DFT results

Task: estimate the r2SCAN+SOC result for HfPtNiGa (P-6m2, No. 187).
Answer: conventional cell volume 124.9 Å³ and number of formula units Z 2

Task: estimate the PET-OMat-S (machine-learned potential) result for ordered Zr1.5Ti0.5CdAu (P21/m, No. 11).
Answer: conventional cell volume (16 atoms) 327.3 Å³ and volume per atom 20.45 Å³

Q: What does DFT (r2SCAN) give for YPdIn5 (P4/mmm, No. 123)?
A: The conventional cell volume (Z = 1) is 163.3 Å³.

Q: What does PET-MAD-S 1.6 (machine-learned potential) give for FrPtF6 (R-3m, No. 166) (remark: doubtful: it relaxed to a cell whose proportions differ from the given one's by over 8%)?
A: The conventional cell volume (hexagonal axes, 24 atoms) is 443.2 Å³.

Q: What does DFT (r2SCAN) give for Ta3WSi2 (Fmm2, No. 42)?
A: The conventional cell volume is 374.4 Å³ and the number of atoms in the cell is 24.

Q: What does DFT (PBEsol) give for LaCoPbN (P4/nmm, No. 129)?
A: The conventional cell volume is 147.4 Å³ and the number of formula units Z is 2.

Task: estimate the DFT (r2SCAN) result for Cd3Al7B12 (P-6m2, No. 187).
Answer: conventional cell volume (22 atoms) 235.6 Å³ and volume per atom 10.71 Å³

Q: What does rVV10 give for ZrSSe (Cmc21, No. 36)?
A: The conventional cell volume is 298.2 Å³ and the number of formula units Z is 4.

Q: What does hybrid DFT (HSE06) give for BaAu3In3 (Pmmn)?
A: The conventional cell volume (14 atoms) is 341.5 Å³.

Task: estimate the hybrid DFT (HSE06) result for SrZrPt2 (P4/mmm).
Answer: conventional cell volume 87.31 Å³ and number of atoms in the cell 4

Q: What does DFT (r2SCAN) give for InGa2As3 (P3m1, No. 156)?
A: The conventional cell volume is 148.0 Å³ and the number of formula units Z is 1.

Q: What does PET-MAD-S 1.6+D3(BJ) (machine-learned potential) give for CdHg4Se4Te (Imm2, No. 44)?
A: The conventional cell volume is 604.3 Å³ and the number of formula units Z is 2.